DFT results

formula; symmetry; theory; remark; result
BeMg2O3; Imm2; mBEEF; -; "cell volume V 119.9 Å³; number of formula units Z 2; volume per atom 9.994 Å³"
monoclinic CuTeSeCl; P2_1/c, #14; r2SCAN+D4; -; "unit-cell volume 405.0 Å³; number of formula units Z 4"
Cs3Bi; Fm-3m; LDA; -; "unit-cell volume 715.5 Å³; number of atoms in the cell 16"
orthorhombic NiCoPAs; Pmm2, #25; r2SCAN; -; unit-cell volume (8 atoms) 103.1 Å³
triclinic ordered W0.5Mo0.5Se1.75S0.25; P1, #1; HSE06+D3(BJ); -; cell volume (12 atoms) 223.5 Å³
monoclinic B12P6As3Bi2Sb; Pm, #6; GFN1-xTB (tight binding); -; "unit cell volume 328.1 Å³; number of atoms in the cell 24; volume per atom 13.67 Å³"
hexagonal PtBa; P6_3/mmc, #194; HISS; -; "volume of the unit cell 122.1 Å³; number of formula units Z 2"
orthorhombic Al2Ag10Ca; Fmmm, #69; r2SCAN; -; unit cell volume (Z = 4) 956.3 Å³
trigonal Ga3NAs2; P3m1, #156; SG4; -; "unit cell volume 223.3 Å³; number of atoms in the cell 12; volume per atom 18.61 Å³"
rock salt ZrC; Fm-3m, #225; PBEsol; -; "unit cell volume 101.8 Å³; number of formula units Z 4"
trigonal In2B2Sb3As; P3m1, #156; vdW-DF-cx; -; "conventional cell volume (8 atoms) 197.6 Å³; volume per atom 24.70 Å³"
GaAlN2; P3m1; PBEsol; -; "conventional cell volume 43.68 Å³; number of formula units Z 1"
tetragonal Cd2Li3CsSe4; I-4m2, #119; r2SCAN; -; "cell volume 516.4 Å³; number of formula units Z 2"
tetragonal InPd5Se2; I4/mmm, #139; rev-vdW-DF2; -; "unit cell volume 293.0 Å³; number of atoms in the cell 16; volume per atom 18.31 Å³"
marcasite-type CrSb2; -; MACE-MPA-0 (machine-learned potential); not the ground state; "volume of the conventional unit cell 137.1 Å³; number of atoms in the cell 6"
orthorhombic Cu6Co3TiZr2; Fmmm, #69; SevenNet-l3i5 (machine-learned potential); -; "unit cell volume (Z = 4) 642.1 Å³; volume per atom 13.38 Å³"